Calculated properties

## Mg2SbP3 [Cmc21]
PBEsol results
formation energy: -0.19 eV/atom

## La2NiCuGe2 [P-6m2, no. 187]
LDA results
remark: doubtful: it includes the strain energy of another functional's geometry
formation energy: -0.62 eV/atom

## V2AgO6 [P-1, no. 2]
LDA results
remark: doubtful: it includes the strain energy of another functional's geometry
formation energy: -2.11 eV/atom

## MnPd [Pm-3m, no. 221]
HSE06 results
formation energy: -0.72 eV/atom

## cubic GaMo4S8
r2SCAN results
formation energy: -0.93 eV/atom

## La6Al7 [R-3m, no. 166]
PBEsol results
formation energy: -0.39 eV/atom

## ordered Ga0.5Al0.5P [Pmm2, no. 25]
r2SCAN results
formation energy: -0.63 eV/atom

## CsHfS3 [C2/c, no. 15]
r2SCAN+rVV10 results
formation energy: -1.61 eV/atom

## Ba3Zn8 [Immm, no. 71]
r2SCAN results
formation energy: -0.20 eV/atom

## RhIn6 [P4/mmm, no. 123]
r2SCAN+SOC results
formation energy: -0.14 eV/atom

## La5O4(SeO3)2Cl3 [C2/m]
r2SCAN results
formation energy: -2.84 eV/atom

## ScTaAg [P4/nmm]
r2SCAN results
formation energy: -0.09 eV/atom

## β-dichromium nitride [P-31m, no. 162]
HSE06 results
formation energy: 0.41 eV/atom
experiment: formation enthalpy = -25.6 kcal/mol (298 K)

## ThRh2In2 [P4/nmm]
r2SCAN results
formation energy: -0.55 eV/atom

## antifluorite rubidium sulfide
r2SCAN+rVV10 results
formation energy: -1.23 eV/atom
experiment: formation enthalpy = -361 kJ/mol (298 K)

## ordered ScP0.5Sb0.5 [P63/mmc, no. 194]
PBEsol results
formation energy: -1.26 eV/atom

## AuAsS [Pca21, no. 29]
r2SCAN+rVV10 results
formation energy: -0.10 eV/atom

## SrZnOTe [Cmc21, no. 36]
PBEsol+D3 results
remark: doubtful: it includes the strain energy of another functional's geometry
formation energy: -1.59 eV/atom

## CaFeSiO4·H2O [Cc, no. 9]
r2SCAN+U results
formation energy: -2.31 eV/atom

## NdCuSe2 [P21/c, no. 14]
r2SCAN results
formation energy: -1.45 eV/atom

## double perovskite strontium iron niobate [I4/m, no. 87]
r2SCAN+U results
formation energy: -2.95 eV/atom

## La8RuPd2C [P2/m, no. 10]
r2SCAN results
formation energy: -0.35 eV/atom

## MgHf2Nb3N6 [C2/m, no. 12]
r2SCAN results
formation energy: -1.47 eV/atom

## RbCoF3 [P-3m1]
PBE+U results
formation energy: -2.65 eV/atom

## Mo4P3 [Pnma, no. 62]
r2SCAN results
formation energy: -0.59 eV/atom

## La2Cu7In3 [P2/m]
r2SCAN results
formation energy: -0.26 eV/atom

## Tl2H2TeSe [P-1, no. 2]
PBEsol+D3(BJ) results
remark: doubtful: it includes the strain energy of another functional's geometry
formation energy: 0.03 eV/atom

## WRu3AlGa [I4/mmm, no. 139]
PBEsol results
formation energy: -0.36 eV/atom

## Au2CuSb4 [R-3m]
WC results
remark: doubtful: it includes the strain energy of another functional's geometry
formation energy: 0.11 eV/atom

## LaZrSn [I4/mmm, no. 139]
r2SCAN results
formation energy: -0.67 eV/atom

## Ti4C2SnPb [P2/m, no. 10]
r2SCAN+SOC results
formation energy: -0.74 eV/atom

## Rb2KInBr4 [P2/m]
rMS-RPBEl results
formation energy: -1.49 eV/atom